Calculated properties

trigonal Pd₂Pt₃Ag in P3̄m1, #164 was studied in r2SCAN, where its Curie temperature (Tc) equals 237 K, its magnetic ordering temperature in the mean-field approximation equals 346 K, its Θ_CW equals 343 K and its magnon band width equals 537 meV.
Within r2SCAN, orthorhombic ZrAuAl in Pnma, #62 is found to have a Curie temperature (Tc) of 138 K, a magnetic ordering temperature in the mean-field approximation of 188 K, a Θ_CW of 188 K and a magnon band width of 286 meV.
Within r2SCAN+U, rhombohedral Sc₃VO₆ in R3̄, #148 is found to have a Curie temperature (Tc) of 1.3 K, a magnetic ordering temperature in the mean-field approximation of 2.0 K and a Θ_CW of 1.9 K.
Within r2SCAN, tetragonal Pd₃Pt₂Ag in P4/mmm, #123 is found to have a Curie temperature (Tc) of 181 K, a magnetic ordering temperature in the mean-field approximation of 262 K, a Θ_CW of 260 K and a magnon band width of 519 meV.
tetragonal Sc₄Co₃Cu in P4/mmm, #123 was studied in r2SCAN, where its Curie temperature (Tc) equals 556 K, its magnetic ordering temperature in the mean-field approximation equals 698 K and its Θ_CW equals 698 K.
NbVO4 in I41/a was studied in r2SCAN+U, where its Curie temperature (Tc) equals 26 K, its magnetic ordering temperature in the mean-field approximation equals 53 K, its Θ_CW equals 53 K, its magnon band width equals 32 meV, its magnon stiffness constant D equals 8.9 meV Å² and its micromagnetic exchange stiffness equals 0.12 pJ/m.
Within r2SCAN, orthorhombic HfTaCo₂ in Cmcm, #63 is found to have a Curie temperature (Tc) of 440 K, a magnetic ordering temperature in the mean-field approximation of 523 K, a Θ_CW of 523 K and a magnon band width of 272 meV.
Within r2SCAN+U, KV(SO4)2 in R-3 is found to have a Curie temperature (Tc) of 1.9 K, a magnetic ordering temperature in the mean-field approximation of 3.9 K, a Θ_CW of 3.9 K and a magnon band width of 1.5 meV.
Within r2SCAN, tetragonal Sr₃Rh₂O₇ in I4/mmm, #139 is found to have a Curie temperature (Tc) of 288 K, a magnetic ordering temperature in the mean-field approximation of 617 K, a Θ_CW of 617 K and a magnon band width of 686 meV.
Within r2SCAN, monoclinic RbAgIrF₆ in C2, #5 is found to have a Curie temperature (Tc) of 3.4 K, a magnetic ordering temperature in the mean-field approximation of 5.8 K, a Θ_CW of 5.8 K, a magnon band width of 6.0 meV, a magnon stiffness constant D of 8.9 meV Å² and a micromagnetic exchange stiffness of 0.02 pJ/m.
HfCo6P4 in P-6m2 was studied in r2SCAN, where its Curie temperature (Tc) equals 155 K, its magnetic ordering temperature in the mean-field approximation equals 282 K, its Θ_CW equals 282 K and its magnon band width equals 421 meV.
Ba2MgNbO6 in Fm-3m was studied in r2SCAN, where its Curie temperature (Tc) equals 132 K, its magnetic ordering temperature in the mean-field approximation equals 174 K, its Θ_CW equals 174 K and its magnon band width equals 865 meV.
Within r2SCAN, V2Ir3Pt3 in P-6m2 is found to have a Curie temperature (Tc) of 132 K, a magnetic ordering temperature in the mean-field approximation of 202 K, a Θ_CW of 202 K and a magnon band width of 255 meV.
Within r2SCAN+U, tetragonal Cr₄WF₁₂ in I4/mmm, #139 is found to have a Curie temperature (Tc) of 44 K, a magnetic ordering temperature in the mean-field approximation of 80 K, a Θ_CW of 40 K, a magnon band width of 45 meV, a magnon stiffness constant D of 16 meV Å² and a micromagnetic exchange stiffness of 0.46 pJ/m.
Within r2SCAN, orthorhombic VCo₅ in Cmmm, #65 is found to have a Curie temperature (Tc) of 1170 K, a magnetic ordering temperature in the mean-field approximation of 1500 K and a magnon band width of 703 meV.
monoclinic VMoAs₄ in Cm, #8 was studied in r2SCAN, where its Curie temperature (Tc) equals 96 K, its magnetic ordering temperature in the mean-field approximation equals 137 K, its Θ_CW equals 137 K and its magnon band width equals 159 meV.
rhombohedral Ti₆Cr₇ in R3̄m, #166 was studied in r2SCAN, where its Curie temperature (Tc) equals 19 K, its magnetic ordering temperature in the mean-field approximation equals 27 K, its Θ_CW equals 27 K and its magnon band width equals 34 meV.
VCrRu in P3m1 was studied in r2SCAN, where its Curie temperature (Tc) equals 1110 K, its magnetic ordering temperature in the mean-field approximation equals 1770 K, its Θ_CW equals -2070 K and its magnon band width equals 867 meV.
Within r2SCAN, cubic Ba₂ZnPtO₆ in Fm3̄m, #225 is found to have a Curie temperature (Tc) of 230 K, a magnetic ordering temperature in the mean-field approximation of 296 K, a Θ_CW of 296 K and a magnon band width of 110 meV.
Within r2SCAN+U, triclinic La₄MgTi₃O₁₂ in P1̄, #2 is found to have a Curie temperature (Tc) of 22 K, a magnetic ordering temperature in the mean-field approximation of 40 K, a Θ_CW of 40 K, a magnon band width of 45 meV, a magnon stiffness constant D of 50 meV Å² and a micromagnetic exchange stiffness of 0.16 pJ/m.
Within r2SCAN+U, monoclinic Ac₂MgCrO₆ in P2₁/c, #14 is found to have a Curie temperature (Tc) of 13 K, a magnetic ordering temperature in the mean-field approximation of 22 K, a Θ_CW of 22 K, a magnon band width of 18 meV, a magnon stiffness constant D of 16 meV Å² and a micromagnetic exchange stiffness of 0.11 pJ/m.
ScCo4Sn4Ge2 in I-42m was studied in r2SCAN, where its Curie temperature (Tc) equals 36 K, its magnetic ordering temperature in the mean-field approximation equals 46 K, its Θ_CW equals 46 K and its magnon band width equals 117 meV.
tetragonal Sc₂ZrZn₅ in I4/mmm, #139 was studied in r2SCAN, where its Curie temperature (Tc) equals 65 K, its magnetic ordering temperature in the mean-field approximation equals 84 K, its Θ_CW equals 84 K and its magnon band width equals 331 meV.
orthorhombic LiNi₂O₄ in Imma, #74 was studied in r2SCAN+U, where its Curie temperature (Tc) equals 33 K, its magnetic ordering temperature in the mean-field approximation equals 42 K, its Θ_CW equals 42 K, its magnon band width equals 42 meV, its magnon stiffness constant D equals 86 meV Å² and its micromagnetic exchange stiffness equals 0.53 pJ/m.